Simulation summary

DFT (LDA) gives monoclinic Ge3TiO8 (P2/m) a cell volume V (Z = 1) of 113.6 Å³ and a volume per atom of 9.468 Å³.

PET-MAD-S 1.6+D3(BJ) (machine-learned potential) gives AlPO4 (Cmmm) a volume of the unit cell of 95.57 Å³, a number of formula units Z of 2 and a volume per atom of 7.964 Å³.

r2SCAN+rVV10 predicts that trigonal Pb2Bi2Te5 (P-3m1) has a conventional cell volume (18 atoms) of 612.0 Å³ and a volume per atom of 34.00 Å³.

PBE+U predicts that Mn3SnO8 (P63mc) has a unit cell volume of 276.7 Å³ and a number of formula units Z of 2.